DFT results

Within r2SCAN+rVV10, C12H8MoN2O4Zn (P21/m) is found to have a cell volume of 571.8 Å³ and a number of atoms in the cell of 56.
Within r²SCAN, CaPdCu (Pnma) is found to have a unit cell volume (Z = 4) of 227.9 Å³.
Within r²SCAN, Sr2MgIn7 (P-4m2) is found to have a volume of the unit cell of 284.9 Å³ and a number of formula units Z of 1.
half-Heusler titanium cobalt antimonide was studied in PBEsol, where its unit cell volume equals 196.9 Å³ and its number of atoms in the cell equals 12.
Within r²SCAN, YRh2Zn (Fm-3m) is found to have a volume of the unit cell of 262.9 Å³, a number of formula units Z of 4 and a volume per atom of 16.43 Å³.
Within PBE+D3(BJ), WSnS2Se2 (Cm) is found to have a cell volume V of 261.2 Å³ and a number of formula units Z of 2.
BiCrSnO6 (P42nm) was studied in r2SCAN+U, where its cell volume equals 214.4 Å³ and its number of formula units Z equals 2.
Within SevenNet-0+D3(BJ) (machine-learned potential), BeHg3S2Se2 (Fmm2) is found to have a cell volume of 761.0 Å³, a number of atoms in the cell of 32 and a volume per atom of 23.78 Å³.